First-principles data

- C6FI2N3O6 (C2), at 0.5 GPa: HSE06+D3 lattice constant a 10.70 Å, b 8.633 Å, c lattice constant 6.312 Å, mass per unit volume 2.777 g/cm^3, ⟨dNN⟩ 1.372 Å, minimum first-shell distance around C 1.312 Å
- Sc6SiAs2Se3 (C2/m): DFT (r2SCAN) reflectivity (450 nm) 34 %, reflectivity (550 nm) 36 %, reflectivity (633 nm) 37 %, reflectivity (650 nm) 37 %
- Cs3TlFe2Cl8 (C2): r2SCAN+U+rVV10 shortest Fe–Cl bond length 2.28 Å, shortest Tl–Cl bond length 3.02 Å, shortest Cs–Cl bond length 3.41 Å
- Sr3Au2P4 (C2/m): DFT (r2SCAN) lightness in the CIE L*a*b* color space 68, color coordinate a* 2, b* value 2, C* value in CIELAB color space 3
- C15H20BrNO3 (P2_1): r2SCAN+rVV10 calculated bandgap energy 3.91 eV
- F (R-3m), under an applied pressure of 1.5 GPa: RS-DDH calculated direct band gap 9.604 eV
- TlHgO (C2/m): r2SCAN+rVV10 maximum phonon frequency 581 cm-1, highest LO phonon frequency at Γ 580 cm-1
- BaCu4As2 (R-3m): DFT (r2SCAN) net magnetic moment μ 0.00 μB per atom
- VP2S6 (P1), 600 K: r2SCAN+rVV10 lattice thermal conductivity κL of an individual 100 nm crystallite along the a axis 3.5 W/mK, lattice thermal conductivity along the b axis within a single 100 nm grain 3.4 W/mK, κL along c in a single 100 nm grain 1.2 W/mK
- Sr3Zn2P4 (C2/m), electrons: HSE06 + SOC thermoelectric power at 600 K and a carrier density of 1e+18 cm⁻³ -28 uV/K, thermoelectric power at 600 K and a carrier density of 1e+19 cm⁻³ -248 uV/K, thermoelectric power at 600 K and a carrier density of 1e+20 cm⁻³ -168 uV/K, thermoelectric power at 600 K and a carrier density of 1e+21 cm⁻³ -31 uV/K
- Sr2Mn3Sb2O2 (I4/mmm), at 600 K: DFT (r2SCAN) median free path of the heat carriers 7.0 nm, median heat-carrier speed 2.2 km/s, median lifetime of heat-carrying phonons 3.7 ps
- Ca2BiF (P2_1/c), lanthanum at the calcium position, Wyckoff position 4e (0.36, 0.51, 0.22), at the chemical potential limit most favorable to the defect: r2SCAN+rVV10 with HSE06 band edges formation energy with the Fermi level at midgap 0.26 eV
- CsMgH3 (R-3m), (10-11) surface plane, Cs termination above H, from the bulk band edges: hybrid DFT (HSE06) surface ionization energy 4.54 eV
- C7H3N2NaO6 (P3_121): r2SCAN+rVV10 elastic shear modulus 13.5 GPa, Young's modulus E 34.1 GPa, Poisson coefficient 0.27, mass per unit volume 1.90 g/cm^3, modulus of hydrostatic compression 23.6 GPa, universal anisotropy index A^U 0.75
- Y4CoRh3 (P4/mmm): DFT (r2SCAN) saturation magnetisation μ_0M_s 0.040 T, spin polarization ratio at the Fermi level 21 %
- Na2Lu4Si8PN17 (P1): DFT (r2SCAN) net magnetic moment μ 0.00 μB per atom
- ScNiBC (P4/nmm): DFT (r2SCAN) Vzz(C) -1.74 ×10²¹ V/m², EFG asymmetry parameter η at the C site 0.00
- Mn2SCl2 (P-3m1): r2SCAN+rVV10 net magnetic moment μ 0.00 μB per atom
- pyrochlore-type Sc2Si2O7, -3% (111) biaxial strain, out-of-plane dimension fixed: DD-RSH-CAM calculated direct band gap 7.834 eV
- Tl3YNp2Se6 (C2/m): r2SCAN+rVV10 spin splitting between the valence band edges 0.68 eV, absolute difference between majority- and minority-spin CBM energies 0.30 eV
- LaNiIrGe2 (I-4m2): DFT (r2SCAN) size of the Ni NMR quadrupolar coupling CQ 16.1 MHz, highest Ni NQR frequency 8.05 MHz, Vzz(Ge) 7.31 ×10²¹ V/m², EFG asymmetry parameter η at the Ge site 0.80, size of the Ge NMR quadrupolar coupling CQ 34.6 MHz, highest Ge NQR frequency 5.46 MHz
- Fr2ScBr5 (P4/mmm): r2SCAN+rVV10 calculated direct band gap 3.17 eV, calculated band gap with SOC 3.07 eV, calculated minimum direct band gap with spin-orbit coupling 3.15 eV
- Sc4Pt3Zn (R-3m): DFT (r2SCAN) elastic shear modulus 31.8 GPa, Young's modulus E 88.3 GPa, Poisson coefficient 0.39, mass per unit volume 9.65 g/cm^3, modulus of hydrostatic compression 130 GPa, universal anisotropy index A^U 2.3
- ZnAl3 (P4/mmm), (110) surface plane, d_slab = 8.0 Å: DFT-PBEsol work function Φ 4.47 eV
- Ca2RuF8 (C2/m): DFT (r2SCAN) single-crystal elastic constant C11 137 GPa, single-crystal elastic constant C12 27.7 GPa, single-crystal elastic constant C13 60.2 GPa, single-crystal elastic constant C22 133 GPa, single-crystal elastic constant C23 44.6 GPa, single-crystal elastic constant C33 128 GPa
- MgBe7O8 (P3m1), (21-30) surface: DFT (r2SCAN) surface energy per unit area 1.26 J/m²
- CsGdS2 (P63/mmc): r2SCAN+rVV10 asymptotic Curie temperature -12 K
- RbSrCrF6 (Imma): r2SCAN+U energy above hull (E_hull) 26 meV/atom, mass per unit volume 3.79 g/cm^3
- LiSbF6 (R-3), sulfur at the fluorine position: hybrid DFT (HSE06) (remark: further charges may be stable) (0/-) acceptor level above the valence band 5.90 eV, (0/-) acceptor level below the conduction band 1.86 eV
- GaPaV2O8 (Cmmm): DFT (r2SCAN) mean Bader basin volume V_Bader of Ga 7.0 Å3, mean Bader basin volume V_Bader of Pa 15.1 Å3, mean Bader basin volume V_Bader of V 7.2 Å3, mean Bader basin volume V_Bader of O 12.2 Å3
- Sc2RuAu (P4/mmm), (100) surface, ending in half a plane of Sc over RuAu: DFT (r2SCAN) work function Φ 3.16 eV
- orthorhombic SrSnO3 (Pnma), strontium on the tin site, under the most favorable growth conditions for the defect: r2SCAN with HSE06 band edges (remark: further charges may be stable) formation energy (charge 0, Fermi level at VBM) 5.38 eV, formation energy (charge -1, Fermi level at VBM) 5.55 eV, formation energy (charge -2, Fermi level at VBM) 7.10 eV